Calculated properties

galena (PbS); rev-vdW-DF2; volume of the conventional unit cell (Z = 4): 212.0 Å³; volume per atom: 26.50 Å³
LiI (space group Fm-3m, No. 225); PBEsol; cell volume V: 205.6 Å³; number of atoms in the cell: 8
LaPdGa (space group P-6m2, No. 187); AM05; unit cell volume (3 atoms): 66.17 Å³; volume per atom: 22.06 Å³
RbMnTe₂ (space group I-4m2, No. 119); r2SCAN; unit cell volume (8 atoms): 284.2 Å³